Calculated properties

1. tetragonal Ga₂Nb₂Sc (space group P4/mbm, No. 127): DFT-r2SCAN (remark: metallic, and in good metals electrons carry most of the heat) B/G 1.54, longitudinal wave speed cL 6.11 km/s, vt 3.61 km/s, mean sound velocity vm 3.99 km/s, Debye temperature θD 457 K, κL,min 1.1 W/m·K
2. tetragonal Cu₂Pd₃Rh (space group P4/mmm, No. 123): DFT-r2SCAN small-sphere absorption in water over the 400–700 nm range 15 μm²/μm³, small-sphere absorption in water over the 700–1350 nm range 3.2 μm²/μm³
3. tetragonal Ga₅Ir₃ (space group P-4n2, No. 118): DFT-r2SCAN net magnetization 0.00 μB/atom
4. Co(0001) on a Ti-terminated PbTiO₃(100) substrate: r2SCAN+rVV10 (remark: this method failed a lab check: a work of adhesion's change between two substrates) reversible work per unit area to separate the interface into two free surfaces 1.70 J/m^2, Wad (capped at 2γ_metal) 1.70 J/m^2, wetting angle 110 degrees
5. amorphous hafnium silicon aluminum oxynitride (Hf₀.₄Si₀.₃₄Al₀.₂₆O₀.₇₄₈N₀.₇₄₈): r2SCAN+rVV10 (remark: a learned potential made the glass; this method failed its lab check; its conductivities tend to be low) Allen–Feldman κ at 600 K 0.953 W/m·K
6. monoclinic Ag₂SiSe₃ (space group P2₁/c, No. 14), Ag-site Pm (Pm_Ag), reduced coordinates (0.27, 0.54, 0.76), position 4e: DFT-HSE06 (remark: further charges may be stable; 4f levels left out) trap level Et − Ev (2+/0) 1.47 eV, trap depth Ec − Et (2+/0) 0.21 eV
7. monoclinic NaNiSO₄F (space group C2/c, No. 15): r2SCAN+U formation energy per atom -1.92 eV per atom
8. orthorhombic Ag₃PtBa₂ (space group Fmmm, No. 69): DFT-r2SCAN worst-axis resistivity scaling figure of merit ρ0 × λ 42.7 ×10⁻¹⁶ Ω m²